DFT results

r2SCAN+rVV10 run on tetragonal SrTh₁₃RuS₁₃ (P4/mmm) finished: volume of the conventional unit cell = 657.2 Å³, number of atoms in the cell = 28
PBEsol run on tetragonal EuPd₂Si₂ (I4/mmm) finished: volume of the conventional unit cell = 172.4 Å³, number of formula units Z = 2
r2SCAN run on UWCN (Pnma) finished: volume of the conventional unit cell (16 atoms) = 198.2 Å³
r2SCAN run on tetragonal ZrPb (P4/mmm) finished: volume of the conventional unit cell (2 atoms) = 47.38 Å³, volume per atom = 23.69 Å³
LDA run on hexagonal HfS (P6₃/mmc) finished: volume of the conventional unit cell (Z = 2) = 64.60 Å³, volume per atom = 16.15 Å³
PW91 run on 4H-SiC (P6₃mc) finished: volume of the conventional unit cell (8 atoms) = 83.94 Å³
HSE06 run on orthorhombic FePt (Pmma) finished: volume of the conventional unit cell (Z = 2) = 57.31 Å³, volume per atom = 14.33 Å³
r2SCAN+rVV10 run on monoclinic C₅H₄O₄N₂ (P2₁) finished: volume of the conventional unit cell = 295.2 Å³, number of atoms in the cell = 30